DFT results

Formula & Space group & Theory & Result \\
\hline
LiB₃ & P4/mbm & r²SCAN & calculated band gap 0.00 eV \\
RbU₂Se₆ & Immm & r²SCAN & maximum magnetic moment on an individual atom 2.02 Bohr magnetons; volume magnetization μ_0M 0.19 T; absolute value of the spin polarization at E_F 25 %; lowest energy among non-FM spin configurations, referenced to FM 0.0 meV per magnetic atom \\